Simulation summary

alpha-quartz germania, P-vacancy pair (P_Ge–V_Ge) | PBE0 (remark: P_Ge–v_Ge(-3) may not be converged; P_Ge–v_Ge can rearrange into a lower defect) | (-/3-) charge transition level above the VBM: 4.65 eV
P-3m1 CaMg2Sb2 (0001) on a P3221 SiO2 (10-11) substrate, lattice match 3 | r²SCAN+rVV10 with HSE06 band edges | band offset VBM(CaMg2Sb2) − VBM(SiO2): 4.65 eV | band offset CBM(CaMg2Sb2) − CBM(SiO2): -2.04 eV
MoV6, film with its surfaces parallel to the (100) planes, about 9 Å thick ({332} on the underlying cubic axes) | BEEF-vdW | E_vac − E_F: 4.06 eV
HfO2 glass, O-site F (F_O), mean over sites, Fermi level at the valence band's top, against F2 molecules and O2 molecules | HSE06 (remark: this method failed its lab check; a learned potential made the glass) | formation energy for q = +1: -3.49 eV | formation energy for q = -1: 6.14 eV
C19H16BrOP (P21) | r²SCAN+rVV10 | closest C–H contact distance: 1.08 Å | closest C–O contact distance: 1.35 Å | shortest C–C bond length: 1.39 Å | closest C–P contact distance: 1.82 Å | closest C–Br contact distance: 1.91 Å
MoCaSe4 (I41/a, tetragonal) | rMS-RPBEl | directionally averaged hole effective mass (harmonic mean): 0.945 m_e
Zn2Pt3Ti2 (R-3m, rhombohedral) | r2SCAN | unscreened free-carrier plasma energy ħω_p: 2.75 eV | minimum Drude plasma frequency over polarization directions: 2.28 eV | lowest plasmon energy: 13.47 eV | total solar absorptance of an opaque surface: 47 % | light transmittance τ_v of a 10 nm layer: 27 % | energy width ΔE of the hyperbolic window: 0.00 eV
VPd2 on GaN(0001) | r2SCAN | specific interfacial energy: 1.51 J/m^2
C9H14GdN3O10 (P-1, triclinic) | HSE06 | calculated minimum direct energy gap: 6.35 eV
AlAuPr (Pnma, orthorhombic) | r2SCAN | small-sphere absorption in water over the 400–700 nm range: 21 μm²/μm³ | small-sphere absorption in water over the 700–1350 nm range: 5.6 μm²/μm³
TaCuK2Se4 (Fddd, orthorhombic) | r²SCAN+rVV10 | energy above the ground-state hull: 0.0 meV per atom | atomisation energy per atom: 4.23 eV per atom | D_calc: 4.66 g/cm^3 | formation energy with SOC: -1.086 eV per atom
AlZn2Ti2 (Cmmm, orthorhombic) | r2SCAN | small-sphere absorption in water over the 400–700 nm range: 17 μm²/μm³ | small-sphere absorption in water over the 700–1350 nm range: 5.2 μm²/μm³
Ga2Cu2Mg7 (C2/m, monoclinic) | r2SCAN | small-sphere absorption in water over the 400–700 nm range: 8.8 μm²/μm³ | small-sphere absorption in water over the 700–1350 nm range: 2.0 μm²/μm³
Ba2NiRhIn4 (Amm2) | r2SCAN | Im ε_inter at ħω = 3 eV: 12 | Im ε_inter at ħω = 5 eV: 5.9
zinc-blende SiGe (F-43m), C on Si's site next to Ga on Si's site, an ordered alloy | HSE06 (remark: C_Si–Ga_Si(-1) can rearrange into a lower defect) | total magnetic moment in charge state -1: 0 μ_B
SrCaP2 (P-62m), electrons | HSE06 with spin–orbit coupling | maximum PF/τ at room temperature: 35 ×10¹⁰ W/(m K² s) | maximum PF/τ at 600 K: 76 ×10¹⁰ W/(m K² s) | maximum PF/τ at 900 K: 110 ×10¹⁰ W/(m K² s)
C3H7MnNO7 (P212121, orthorhombic) | HSE06 | calculated minimum direct energy gap: 4.93 eV
Sc8C3NS4 (R-3m, rhombohedral) | r2SCAN | Im ε_inter at ħω = 3 eV: 7.3 | Im ε_inter at ħω = 5 eV: 7.7
PaYO4 (I41/amd, tetragonal) | HSE06, on the structure from r²SCAN | optical dielectric constant ε_∞ calculated with HSE06: 4.56
Sn3Co2Ti3 (P-62m, hexagonal) | r2SCAN | closest Co–Sn contact distance: 2.66 Å | closest Ti–Co contact distance: 2.68 Å
Ti2Mn3Si (P63/mmc) | r2SCAN | D_calc: 5.92 g/cm^3 | atomisation energy per atom: 4.33 eV per atom | DOS at the Fermi level: 0.60 per eV per atom
Pt3Nb2 (Immm, orthorhombic) | PET-MAD-S 1.6 (machine-learned potential) | shear modulus (VRH average): 97.23 GPa | aggregate Young's modulus Y (VRH): 252.4 GPa | VRH Poisson's ratio: 0.298 | longitudinal acoustic velocity (polycrystalline average): 4.609 km/s | transverse elastic wave velocity in the polycrystal: 2.472 km/s | θ_D from elastic constants: 325.5 K
(001) scandium digermanide surface (Cmcm, orthorhombic), terminated by a half layer of ScGe2 over ScGe2 | r2SCAN | E_vac − E_F: 4.41 eV
E-type gadolinium pyrosilicate (Pnma, orthorhombic) | r²SCAN (on a learned potential's structures, which DFT didn't relax again where its forces were small, with any size correction from that potential's own relaxations) | lowest energy barrier for long-range migration of interstitial Cu: 1.615 eV
BaSb (P-6m2) | r²SCAN+rVV10 | 1D u_rms(Ba) at 0 K: 0.042 Å | 1D u_rms(Sb) at 0 K: 0.043 Å
ZnInGaTe3S (P1) | HSE06 | optical dielectric constant: 7.58 | refractive index: 2.75 | Δn: 0.087 | sub-bandgap reflectance: 0.218 | electronic dipole polarizability: 33.9 Å³ per formula unit
AlAgTeSe (Pm, monoclinic) | HSE06 (remark: doubtful) | calculated bandgap energy: 0.33 eV
GaSc3O6 (R-3, rhombohedral) | r2SCAN | constant-volume specific heat capacity at 298 K: 0.624 kJ/(kg K)
(110) GaY3O6 surface (Cmc21, orthorhombic), terminated by O over Y, from the bulk band edges | HSE06 | surface EA: 0.81 eV
GaCoCrC (P-3m1, trigonal) | r²SCAN with spin–orbit coupling | anisotropy constant K: 0.24 MJ/m³ | magnetocrystalline energy: 0.064 meV per magnetic atom
Ga3BP4 (I-42m, tetragonal), at 3 GPa | MVS | m_e*: 0.35 m_e
AgYOS (Pcca, orthorhombic) | r2SCAN | m_e*: 1.50 m_e